Computed values

formula & symmetry & system & method & remark & result & measured \\
\hline
Ga5P2As2Sb & R3m & on the lattice of In5P2As2Sb & GFN1-xTB (tight binding) & - & lowest optical phonon at the zone centre (negative if imaginary) 34.44 cm⁻¹ & - \\
Li$_2$NiPdH$_6$ (lithium nickel palladium hydride) & Fm$\bar{3}$m, #225 & - & DFT (r2SCAN) & - & unscreened plasma energy of free electrons 5.71 eV; lowest plasmon 4.29 eV; width of clear window above plasmon 0.33 eV; plasmonic quality −ε1/ε2 at 633 nm 0.05; sunlight absorbed by an opaque piece 29 %; daylight through a 10 nm film 27 % & - \\
film of IrAs$_3$(110) on NaBr(110), lattice match 2 & - & - & r²SCAN+rVV10 & - & work of separation 0.709 J/m²; shortest distance across 2.64 Å; interface dipole 1.04 eV & - \\
AuLa$_2$LiO$_2$Te$_2$ & P$\bar{4}$m2, #115 & - & DFT (r2SCAN) & - & theoretical band gap 1.55 eV & - \\
I4/mmm Bi2O2Te(103) on P-4m2 InGaP2(100) [zincblende (110)] & - & - & r²SCAN+rVV10 with HSE06 band edges & - & valence offset (film less substrate) 0.36 eV & - \\
CaPd4Si2 & P42/mnm & (211) surface & RPBE & - & adsorption energy of N by RPBE 0.36 eV & - \\
erbium triiodide (ErI$_3$) & C2/m, #12 & - & r²SCAN+rVV10 & - & nearest neighbours (Er–I) 2.99 Å & - \\
Ca$_4$GeS$_5$ & I4, #79 & holes & HSE06+SOC & - & highest power factor over relaxation time (300 K) 21 ×10¹⁰ W/(m K² s); highest power factor over relaxation time (600 K) 31 ×10¹⁰ W/(m K² s); highest power factor over relaxation time (900 K) 34 ×10¹⁰ W/(m K² s) & - \\
Y$_2$LuHf$_3$Ir$_6$ intermetallic & Immm, #71 & - & DFT (r2SCAN) & - & density of states within about 0.4 eV of the Fermi level 0.593 states/eV per atom & - \\
Sr$_3$Al$_2$As$_4$ (strontium aluminum arsenide) & C2/c, #15 & holes & r²SCAN+SOC & - & highest power factor over relaxation time (300 K) 3.4 ×10¹⁰ W/(m K² s); highest power factor over relaxation time (600 K) 8.7 ×10¹⁰ W/(m K² s); highest power factor over relaxation time (900 K) 14 ×10¹⁰ W/(m K² s) & - \\
Zr$_6$MoRh$_5$ intermetallic & Cmmm, #65 & - & DFT (r2SCAN) & - & formation energy -0.72 eV per atom & - \\
K3Sc2SbTe6 & C2/m & - & r²SCAN+rVV10 & - & volume 33.0 Å³ per atom & - \\
Al$_{38}$ArCo$_{12}$ & Cm, #8 & non-spin-polarized & DFT (r2SCAN) & - & density 4.06 g/cm³; cohesive energy 4.05 eV/atom; states at Fermi level 0.294 per eV per atom & - \\
C$_{17}$H$_{16}$N$_2$ & I4$_1$, #80 & - & r²SCAN+rVV10 & - & distance to the next valence band 0.00 eV & - \\
AlBCaO$_4$ & Ccc2, #37 & Si incorporated on the Al sublattice (Si$_\text{Al}$) & r²SCAN with HSE06 band edges & - & unpaired electrons (charge +1) 0.00; unpaired electrons (charge 0) 1; unpaired electrons (charge -1) 0.00 & - \\
post-perovskite magnesium metagermanate & Cmcm, #63 & [010] axis strained uniaxially by +1.5% & DFT (PBEsol) & - & energy relative to the unstrained cell 1.940 meV/atom; uniaxial stress, positive in tension 4.517 GPa & - \\
TbYCF2 & P3m1 & - & DFT (r2SCAN) & - & electrons per atom (filled shells, F 2p) 5.6; band centre from the valence band top (filled shells, F 2p) -6.69 eV & - \\
Ca$_2$FeReO$_6$ (calcium iron rhenium oxide) & P2$_1$/c, #14 & - & hybrid DFT (HSE06) & - & theoretical band gap 0.85 eV & band gap = 0.05 eV (monoclinic double perovskite, approximate, below 150 K, photoelectron spectroscopy) \\
ScTaCo$_4$ intermetallic & F$\bar{4}$3m, #216 & - & DFT (r2SCAN) & - & states at Fermi level with spin-orbit coupling 0.61 per eV per atom; cohesive energy with spin-orbit coupling 5.15 eV/atom & - \\
BeHgZn3S5 & Imm2 & - & DFT (r2SCAN) & - & formation energy -0.83 eV per atom & - \\
Br$_6$Hg$_3$PaSe$_2$ & C2/m, #12 & - & r²SCAN+rVV10 & - & electron mass (at 7° from the normal to the bc plane) 11 m_e & - \\
Ca$_2$PbWO$_6$ (calcium lead tungsten oxide) & C2/m, #12 & - & OFR2 & doubtful: the cell and its end members may not have kept one structure & energy of mixing from Ca3WO6 and Pb3WO6 in the C2/m structure 58.10 meV/atom & - \\
LiZrSe$_2$ (lithium zirconium selenide) & P$\bar{3}$m1, #164 & - & DFT (PBEsol) & - & volume 19.4 Å³ per atom & - \\
Sr$_4$AuIn intermetallic & Pnma, #62 & - & DFT (r2SCAN) & - & mean Bader basin volume (Sr) 26.0 Å³; mean Bader basin volume (Au) 56.8 Å³; mean Bader basin volume (In) 66.1 Å³ & - \\
η-Ni$_3$Ti & - & - & DFT (r2SCAN) & - & percent change of axes for 1 percent of volume (a) 0.34; percent change of axes for 1 percent of volume (c) 0.32 & - \\
Rb$_3$KO$_2$ (rubidium potassium oxide) & C2/m, #12 & - & r²SCAN+rVV10 shifted to the HSE06 gap & - & refractive index at 589 nm (at 38° from c) 1.83; refractive index at 589 nm (at 48° from a) 1.84; refractive index at 589 nm (along b) 1.84 & - \\
BaSrCu2Sn4 & Amm2 & - & DFT (r2SCAN) & - & elastic constant (C11) 93.7 GPa; elastic constant (C12) 33.3 GPa; elastic constant (C13) 45.1 GPa; elastic constant (C22) 65.8 GPa; elastic constant (C23) 36.3 GPa; elastic constant (C33) 92.9 GPa & - \\
Bi$_{0.5}$Tb$_{1.5}$S$_3$ & Pnma, #62 & disordered solid solution & hybrid DFT (HSE06) & 4f levels left out & gaps to the conduction edge at other points (near k = (0.33, 0, 0)) 2.15 eV & - \\
CaWO$_4$(001) (scheelite structure)/Zn(0001) interface & - & - & r²SCAN+rVV10 & this method failed a lab check: a work of adhesion's change between two substrates & work of separation 0.37 J/m²; work of adhesion (at most twice the metal's surface energy) 0.37 J/m²; contact angle 111 degrees & - \\
AgAl & C2/m & - & HSEsol & - & theoretical band gap 0.00 eV & - \\
La4RhIn3 & P4/mmm & - & DFT (r2SCAN) & - & interband ε2 (3 eV) 12; interband ε2 (5 eV) 7.4 & - \\
FeNi$_3$ intermetallic & Cmmm, #65 & - & DFT (r2SCAN) & - & resistivity times mean free path along worst axis 7.97 ×10⁻¹⁶ Ω m²; spin polarisation of current 52 % & - \\